First-principles data

1. InSrBa$_2$O [P4/mmm, #123]: r2SCAN+rVV10 modulus of rigidity (G) 22.3 GPa, Young's modulus (Y) 56.0 GPa, Poisson's ratio ν 0.26, D$_{calc}$ 5.26 g/cm3, bulk modulus B 38.3 GPa, A^U 0.10